Calculated properties

| crystal | space group | case | theory | remark | result |
|---|---|---|---|---|---|
| Ga4SnSb2Te | I-42m | - | r2SCAN+rVV10 shifted to the HSE06 gap | - | static index of refraction (electronic only) 3.76; electronic dielectric constant 14.1; RI at 589 nm 4.98; birefringence Δn at long wavelengths 0.024; birefringence (λ = 589 nm) 0.085; E_onset (direct absorption, α = 1/μm) 0.88 eV |
| Cu2ZrIn | P6_3/mmc | - | r2SCAN meta-GGA | - | C11 211 GPa; C12 99.9 GPa; C13 79.4 GPa; C33 209 GPa; C44 60.9 GPa |
| ZnSbN(001) surface | Cm | outermost layer Sb, subsurface Zn, Zn, Sb and N and, on the other side, outermost layer N, subsurface N and Sb | r2SCAN+rVV10 | - | azimuthally averaged mean surface stress (tensile > 0) 0.0 N/m |
| NASICON-type SrZr4(PO4)6 | - | n-type carriers | r2SCAN+SOC | The electrons are so heavy that they may hop rather than move in bands, which the calculation assumes | thermoelectric power at 900 K and a carrier density of 1e+18 cm⁻³ -806 μV K⁻¹; thermoelectric power at 900 K and a carrier density of 1e+19 cm⁻³ -608 μV K⁻¹; thermoelectric power at 900 K and a carrier density of 1e+20 cm⁻³ -410 μV K⁻¹; thermoelectric power at 900 K and a carrier density of 1e+21 cm⁻³ -212 μV K⁻¹ |
| CuGaO2(01-12) grown on TaRuSb(110) | - | - | r2SCAN+rVV10 with HSE06 band edges | - | valence band step from the substrate to the film -1.29 eV; conduction band step from the substrate to the film -0.10 eV |
| Rb2KTlBr4 | P2/m | - | DFT-LDA | - | lowest zone-center optical phonon frequency (negative if imaginary) 28.08 1/cm |
| NaGaGeSe4 | I-4 | - | PET-OMAD-S (machine-learned potential) | - | B0 20 GPa |
| La2W2O9 | P-1 | at 300 K | r2SCAN meta-GGA | - | upper cut-off frequency enclosing 50% of the integrated spectral thermal conductivity κ(ω) for 100 nm grains 57 1/cm; upper cut-off frequency enclosing 90% of the integrated spectral thermal conductivity κ(ω) for 100 nm grains 336 1/cm |
| Ba3SrSi8O8N8 | P1 | interstitial Au (Au_{i}) | r2SCAN, against HSE06's band edges | - | donor level below the CBM 2.25 eV; distance of the deepest charge transition level from the closer band edge 2.25 eV; acceptor ionization energy 3.20 eV |
| Ag2Cu2AsO6 | C2/m | - | r2SCAN+U | - | V/N 12.0 Å^3/atom |
| TiMoCo2Si2(111) surface | I-42d | NM calculation | r2SCAN+rVV10 | may be polar | surface energy σ 3.04 J m⁻² |
| RbCuPuS3 | Cmcm | - | r2SCAN+rVV10 | - | average Bader volume of Rb 26.8 Å3; average Bader volume of Cu 13.3 Å3; average Bader volume of Pu 18.4 Å3; average Bader volume of S 29.1 Å3 |
| SrIr2In2 | I4/mmm | - | r2SCAN meta-GGA | - | electrical resistivity at 300 K 17.0 μΩ·cm |
| InTiI4 | C2/m | - | r2SCAN+U+rVV10 shifted to the HSE06 gap | - | theoretical absorption edge offset above Eg 0.39 eV; E_onset (direct absorption, α = 10/μm) 1.76 eV; maximum theoretical PV efficiency for a 0.5-micrometer-thick absorber (direct absorption only) 22.2 % |
| FeIr8(301) surface | I4/mmm | - | r2SCAN meta-GGA | - | work function Φ 5.45 eV |
| BaPd5Ag7 | Imm2 | - | r2SCAN meta-GGA | - | absorption cross section per unit volume of a small sphere in water from 400 to 700 nm 24 μm²/μm³; absorption cross section per unit volume of a small sphere in water from 700 to 1350 nm 6.1 μm²/μm³ |
| Lu2Mo3O12 | Pbcn | Cl on O's site, site 8d at 0.17 0.36 0.21, in the growth that favours it most | r2SCAN with HSE06 band edges | - | formation energy (EF = Eg/2) 0.50 eV |
| YMg7 | Fm-3m | - | r2SCAN meta-GGA | - | local magnetic moment on Y 0.54 Bohr magnetons |
| a-NbScO4 on top of GaN | - | - | r2SCAN with hybrid band edges | a learned potential made the glass | hole tunneling barrier 1.228 eV |
| NiAs-type nickel polonide | - | - | r2SCAN meta-GGA | - | average Bader volume of Ni 13.6 Å3; average Bader volume of Po 26.8 Å3 |
| Sm5O4(SeO3)2Cl3 | C2/m | - | r2SCAN meta-GGA | - | electron DOS mass mde 3.5 m₀; effective density of states in the conduction band at 300 K 1.6e+20 cm^-3; energy difference between the first and second conduction bands 0.23 eV; effective hole mass 2.1 m₀; effective hole mass for density of states calculations 7.8 m₀; Nv at 300 K 5.4e+20 cm^-3 |
| BaIrGe | P4/nmm | -1.5% (001) biaxial strain | HSE06 hybrid DFT | - | lowest zone-center optical phonon frequency (negative if imaginary) 64.87 1/cm |
| TiPdGe | P-62m | - | r2SCAN meta-GGA | - | near-Fermi-level density of states (DOS, window half-width ≈ 0.2 eV) 0.484 states/eV per atom |
| Pb4ZnSe2Te3 | I4mm | - | HSE06 hybrid DFT | - | V/N 30.9 Å^3/atom |
| Fe4Co5 | I4/mmm | - | rVV10 | - | theoretical bandgap energy 0.00 eV |
| ZnAl2S4 | Fd-3m | F on S's site | r2SCAN with HSE06 band edges | further charges may be stable | (1+/1−) charge transition level above the VBM 3.24 eV; (1+/1−) charge transition level below the CBM 0.19 eV |
| CuPt-ordered InGaP2 | R3m | P on Ga's site, in the growth that favours it most | r2SCAN with HSE06 band edges | - | formation energy (EF = Eg/2) 1.79 eV |
| LaNiIrAs2 | P4/nmm | - | r2SCAN meta-GGA | - | D(EF) with spin-orbit interaction 0.50 per eV per atom |
| GdInO3(10-10) grown on HfSiO4(100) | - | - | r2SCAN+rVV10 with HSE06 band edges | 4f levels left out | valence band step from the substrate to the film 0.802 eV; conduction band step from the substrate to the film -2.95 eV |
| glassy Al0.6Zr0.29Lu0.11O1.64 | - | - | r2SCAN+rVV10 | a learned potential made the glass | average Born effective charge of Al 2.90 e; average Born effective charge of Lu 3.65 e; average Born effective charge of O -2.13 e; average Born effective charge of Zr 4.74 e |
| Zr2Ni9Sb | P4/mmm | - | r2SCAN meta-GGA | - | free-carrier plasma energy without interband screening 1.95 eV; minimum unscreened plasma energy over polarizations 1.24 eV; lowest plasmon excitation energy 15.83 eV; plasmonic FOM (−Re ε/Im ε) at 633 nm 0.04; solar energy absorption of an opaque layer 40 %; visible light transmittance of a 10 nm film 18 % |
| Y3Mg2CrS8 | R-3m | - | r2SCAN meta-GGA | - | valence-band hole effective mass within the ab plane 1.8 m₀; effective hole mass along the crystallographic c axis 1.3 m₀ |